[r²SCAN, for one domain at 0 K] B3 beryllium monosulfide: absolute c-axis piezoelectric strain coefficient d_33 = 0.0 pC/N